First-principles data

compound, symmetry, case, functional, result, measured
La4GeSe3, I4/mmm, "(100) surface, ending in La4GeSe3 over La4GeSe3", r2SCAN+rVV10, surface energy σ 0.8 J/m^2, -
Ag4La3Si4, "Immm, #71", Va_La^0 defect, DFT-r2SCAN, total magnetic moment change ΔM upon vacancy formation 0.00 μ_B, -
TaZrC, "Pmmn, #59", -, DFT-r2SCAN, bulk modulus B 175 GPa, -
BeO, P42/mnm, -, DFT-r2SCAN, mass density 2.91 g/cm³; E_compound − E_competing phases 15 meV atom⁻¹; cohesive energy (E_coh) 6.26 eV per atom, "density 2.69 g/cm³ (rutile, high-temperature form, above about 2050 C); BeO (P63mc): cohesive energy 6.09 eV per atom"
CrTa2Te6, "C2/m, #12", -, PBEsol+DMFT, largest local d moment surviving at long times in the paramagnet 3.331 μ_B; instantaneous d-shell moment (maximum over sites) 3.551 μ_B, -
AgAc3S2, "Cmcm, #63", -, r2SCAN+rVV10, magnetic moment 0.1 Bohr magnetons per atom, -
RbKBeH4, Cmcm, -, DFT-HSE06, calculated band-gap energy 5.4 eV, -
Al4Be, "I4/m, #87", spin-orbit: if heavy, r2SCAN with the coupling to phonons, "r2SCAN electronic specific heat coefficient γ, including any spin-orbit correction 6.28 mJ/(mol K²)", -